Formula & Symmetry & Case & Method & mh* in the lightest direction (HSE06) [m0] & Maximum effective mass of holes over all directions with the HSE06 hybrid functional [m0] & Assured hole density-of-states effective mass (HSE06) [m0] & HSE06 hole complexity factor & Assured valence-band Fermi surface complexity factor Nv*K* from HSE06 & Smallest HSE06-calculated vertical energy distance from the hole band to the next band near the VB edge [eV] \\
\hline
ThNb2WO10 & Cmm2 & carriers: holes & HSE06 & 0.28 & 41.29 & 2.57 & 9.1 & 6.1 & 1.54 \\